Calculated properties

KPrS2 [R-3m]
functional: SevenNet-l3i5 (machine-learned potential)
conventional cell volume (hexagonal axes): 344.8 Å³
number of atoms in the cell: 12

rhombohedral ScCdMgN [R3m]
functional: GAM
conventional cell volume (hexagonal axes, 48 atoms): 876.4 Å³

half-Heusler BiPtLu
functional: DFT-LDA
conventional cell volume (12 atoms): 276.4 Å³

rhombohedral ZrAlNa3Br10 [R3m]
functional: DFT (r2SCAN)
conventional cell volume (hexagonal axes): 1585 Å³
number of formula units Z: 3
volume per atom: 35.23 Å³

tetragonal CdBaNaSb [P42/mmc]
functional: DFT (r2SCAN)
conventional cell volume (Z = 2): 260.4 Å³

monoclinic VNbZr2O8F2 [Cm]
functional: hybrid DFT (HSE06)
conventional cell volume: 394.5 Å³
number of atoms in the cell: 28

orthorhombic Cu5GdMg [Pnma]
functional: PBE+U
conventional cell volume: 441.8 Å³
number of atoms in the cell: 28

rhombohedral NaAsSe2 [R-3m]
functional: DFT (PBEsol)
conventional cell volume (hexagonal axes, Z = 3): 271.5 Å³

tetragonal MgCaGe [P4/nmm]
functional: DFT (PBEsol)
conventional cell volume (6 atoms): 139.1 Å³
volume per atom: 23.19 Å³

LaTiGe [P4/nmm]
functional: DFT (r2SCAN)
conventional cell volume (Z = 2): 143.2 Å³

TiVSi2C4 [Pm]
functional: r2SCAN+rVV10
conventional cell volume (8 atoms): 89.86 Å³

monoclinic TiSi2O6 [Cc]
functional: DFT (PBEsol)
conventional cell volume (Z = 4): 569.7 Å³